Simulation summary

AsI3Sr3 (Pm-3m), element: Sr; a learned potential, harmonic, on a structure that the potential relaxed and DFT didn't; lowest optical phonon at Γ (negative if imaginary) by a learned potential: 8 cm⁻¹; highest phonon at Γ without the LO shift by a learned potential: 144 cm⁻¹; lowest phonon among the waves that double the cell (negative if imaginary) by a learned potential: -17 cm⁻¹; most imaginary phonon (negative, or 0 if there is none) by a learned potential: -17 cm⁻¹; top of the phonon spectrum by a learned potential: 176 cm⁻¹
Hg2MoO4 (mercurous molybdate) (C2/c); a learned potential, harmonic, on a structure that the potential relaxed and DFT didn't; lowest optical phonon at Γ (negative if imaginary) by a learned potential: 33 cm⁻¹; highest phonon at Γ without the LO shift by a learned potential: 904 cm⁻¹; lowest phonon among the waves that double the cell (negative if imaginary) by a learned potential: 6 cm⁻¹; most imaginary phonon (negative, or 0 if there is none) by a learned potential: 0 cm⁻¹; top of the phonon spectrum by a learned potential: 910 cm⁻¹; mean phonon frequency by a learned potential: 299 cm⁻¹